Computed values

R3c BiFeO3(11-20) on F-43m AlSb(110) | r²SCAN+rVV10 with HSE06 band edges | band offset VBM(BiFeO3) − VBM(AlSb) -2.26 eV | band offset CBM(BiFeO3) − CBM(AlSb) -0.432 eV
Gd3GaO6(110)/trigonal SiO2(10-10) interface | r²SCAN+rVV10 with HSE06 band edges (remark: 4f levels left out) | band offset VBM(Gd3GaO6) − VBM(SiO2) 1.68 eV | band offset CBM(Gd3GaO6) − CBM(SiO2) -0.859 eV
ZnTe(110)/LiCl(100) interface | r²SCAN+rVV10 with HSE06 band edges | band offset VBM(ZnTe) − VBM(LiCl) 2.44 eV | band offset CBM(ZnTe) − CBM(LiCl) -3.42 eV
ZnSnAs2(100)/CuGaO2(01-12) interface | r²SCAN+rVV10 with HSE06 band edges | band offset VBM(ZnSnAs2) − VBM(CuGaO2) 1.21 eV | band offset CBM(ZnSnAs2) − CBM(CuGaO2) -0.58 eV
R-3m LiRhO2(10-14) on Fd-3m Ge(110) | r²SCAN+rVV10 with HSE06 band edges | band offset VBM(LiRhO2) − VBM(Ge) -1.26 eV | band offset CBM(LiRhO2) − CBM(Ge) 1.45 eV
Fm-3m SrSe(100) on Fd-3m Si(100) | r²SCAN+rVV10 with HSE06 band edges | band offset VBM(SrSe) − VBM(Si) -1.50 eV | band offset CBM(SrSe) − CBM(Si) 0.324 eV
ThOS(001)/WSe2(0001) interface | r²SCAN+rVV10 with HSE06 band edges | band offset VBM(ThOS) − VBM(WSe2) -1.65 eV | band offset CBM(ThOS) − CBM(WSe2) -1.22 eV
P-4m2 HgCdTe2(100) [zincblende (110)] on P63mc CuI(10-10) | r²SCAN+rVV10 with HSE06 band edges | band offset VBM(HgCdTe2) − VBM(CuI) 0.12 eV | band offset CBM(HgCdTe2) − CBM(CuI) -2.05 eV